First-principles data

crystal & symmetry & functional & anisotropic Eliashberg Tc with the r2SCAN functional (incl. SOC correction, if any) [K] \\
\hline
dinickel boride & I4/mcm & anisotropic Eliashberg theory in r2SCAN & 0.0 \\
HoCd$_2$ & P6/mmm & anisotropic Eliashberg theory in r2SCAN & 1.8 \\
B2 LaMg & - & anisotropic Eliashberg theory in r2SCAN & 1.9 \\